r2SCAN+U+rVV10 predicts that triclinic Cl8 Cs1 Fe2 Pb1 (P-1) has a centroid of the occupied Fe 3d PDOS (E_F = 0) of -5.51 eV, a per-atom electron population of the occupied Cl(3p) states of 5.6 and a centroid of the occupied Cl 3p PDOS (E_F = 0) of -2.97 eV. r2SCAN+rVV10 gives orthorhombic Bi4 In1 Sr1 (Cmcm) a centroid of the occupied Bi 6p PDOS (E_F = 0) of -2.70 eV. r2SCAN+rVV10 predicts that hexagonal Ag1 Bi1 Eu1 (P6_3/mmc) has a centroid of the occupied Bi 6s PDOS (E_F = 0) of -11.36 eV, a per-atom electron population of the occupied Bi(6p) states of 3.8 and a centroid of the occupied Bi 6p PDOS (E_F = 0) of -2.63 eV. DFT-r2SCAN predicts that antiperovskite La3AlC has a centroid of the occupied C 2p PDOS (E_F = 0) of -1.64 eV. r2SCAN+rVV10 gives La3Sb2Se (Immm) a centroid of the occupied Sb 5p PDOS (E_F = 0) of -2.38 eV, a per-atom electron population of the occupied Se(4p) states of 4.6 and a centroid of the occupied Se 4p PDOS (E_F = 0) of -4.11 eV. r2SCAN+rVV10 predicts that PuBi (Fm-3m) has a centroid of the occupied Bi 6p PDOS (E_F = 0) of -2.01 eV. r2SCAN+rVV10 predicts that orthorhombic C1 La1 Sc1 (Pmmn) has a centroid of the occupied C 2p PDOS (E_F = 0) of -2.11 eV. r2SCAN+rVV10 gives rhombohedral La2 Sb1 Te1 (R-3m) a centroid of the occupied Sb 5p PDOS (E_F = 0) of -2.45 eV, a per-atom electron population of the occupied Te(5s) states of 1.6, a centroid of the occupied Te 5s PDOS (E_F = 0) of -12.09 eV, a per-atom electron population of the occupied Te(5p) states of 4.4 and a centroid of the occupied Te 5p PDOS (E_F = 0) of -3.86 eV.